Computed values

* cubic Al3Co4Ga in Im-3m: PET-OMat-S (machine-learned potential) unit-cell volume 186.7 Å³, number of formula units Z 2, volume per atom 11.67 Å³
* γ-iron: LDA (remark: not the ground state; doubtful) unit-cell volume (4 atoms) 38.42 Å³
* tetragonal CoCrIr6 in P4/mmm: r²SCAN unit-cell volume (8 atoms) 109.4 Å³, volume per atom 13.68 Å³
* cubic RhSn2 in Fm-3m: r²SCAN unit-cell volume (Z = 4) 256.4 Å³
* orthorhombic O6Pb2Ti in C222: GGA-PBEsol unit-cell volume 426.3 Å³, number of formula units Z 2, volume per atom 23.68 Å³
* Ca2Ni3P in R-3m: MS0 unit-cell volume (hexagonal axes) 271.5 Å³, number of formula units Z 3
* rhombohedral Cd2Cl6LiNa in R3: r²SCAN unit-cell volume (hexagonal axes) 692.7 Å³, number of formula units Z 3
* rhombohedral Co6Fe6Sc in R-3m: r²SCAN unit-cell volume (hexagonal axes) 467.6 Å³, number of formula units Z 3
* orthorhombic Ga4S4SeTe in Imm2: GGA-PBEsol unit-cell volume (20 atoms) 495.0 Å³
* cubic CaF6RbRh in F-43m: WC unit-cell volume 503.4 Å³, number of formula units Z 4, volume per atom 13.98 Å³
* cubic chromium in Im-3m: MACE-MPA-0 (machine-learned potential) unit-cell volume 23.52 Å³, number of atoms in the cell 2, volume per atom 11.76 Å³
* hexagonal C3GaSr in P6/mmm: r²SCAN unit-cell volume (10 atoms) 152.3 Å³
* In4AlSb5 in I-4m2: AM05 unit-cell volume 676.5 Å³, number of formula units Z 2
* hexagonal C2GaHf4Se in P-6m2: r²SCAN unit-cell volume 128.3 Å³, number of formula units Z 1
* rhombohedral N2V3 in R-3: GGA-PBE unit-cell volume (hexagonal axes, Z = 6) 299.1 Å³
* K2AuAs in Cmcm: r²SCAN unit-cell volume (16 atoms) 472.2 Å³
* trigonal CdMg4S5 in P3m1: r2SCAN+rVV10 unit-cell volume 460.2 Å³, number of atoms in the cell 20, volume per atom 23.01 Å³
* monoclinic Al2SnTe4 in C2/c: r²SCAN unit-cell volume 927.9 Å³, number of atoms in the cell 28
* monoclinic SSe5Sn5 in C2/m: r2SCAN+rVV10 unit-cell volume (22 atoms) 581.9 Å³
* tetragonal Mg2Na2PSb in P4mm: r²SCAN unit-cell volume (6 atoms) 145.2 Å³
* tetragonal ClCsI2Tl2 in I4/mmm: r2SCAN+rVV10 unit-cell volume 500.3 Å³, number of formula units Z 2
* rhombohedral GeSe6Sn2 in R-3: rVV10 unit-cell volume (hexagonal axes, 27 atoms) 698.0 Å³
* tetragonal Ag2RuZr in I4/mmm: MS2 unit-cell volume 132.7 Å³, number of formula units Z 2
* tetragonal Bi2Mg2Rh in I41/amd: r2SCAN+rVV10 unit-cell volume 484.0 Å³, number of formula units Z 4
* rhombohedral Pb7S3SeTe3 in R3m: GGA-PBEsol unit-cell volume (hexagonal axes, Z = 3) 1222 Å³
* Co12Zn2Sb3P4 in P-6: GGA-PBE unit-cell volume (Z = 1) 272.8 Å³
* orthorhombic Mg4MnSe2Te3 in Imm2: HSE (remark: not the ground state) unit-cell volume 608.6 Å³, number of atoms in the cell 20
* MgO in Fm-3m: PBE+D3(BJ) unit-cell volume 75.73 Å³, number of formula units Z 4, volume per atom 9.466 Å³
* cubic cesium hexafluorovanadate(V) in F-43m: GGA-PBEsol unit-cell volume 724.0 Å³, number of atoms in the cell 32
* hexagonal Ru3Si2 in P-6m2: AM05 unit-cell volume 72.55 Å³, number of atoms in the cell 5
* tetragonal mercurous chloride in I4/mmm: rev-vdW-DF2 unit-cell volume (8 atoms) 220.5 Å³
* HfZr3Ge2N2 in P3m1: MACE-MPA-0 (machine-learned potential) unit-cell volume 126.1 Å³, number of formula units Z 1, volume per atom 15.76 Å³